DFT results

When LiSbTe₂ (space group No. 166) (temperature: 300) is calculated with self-consistent phonons (a learned potential corrected by PBEsol, on DFT's structure as the potential relaxed it when warm), the lattice vibrational contribution to the free energy at 300 K within SCPH on a PBEsol-corrected potential is -56.6 meV per atom, the phonon entropy Sph (300 K, SCPH, PBEsol-corrected machine-learning force field) is 174.8 J/(mol K) and the T_min for dynamical stability (SCPH, PBEsol-corrected MLIP) is 0.0 K.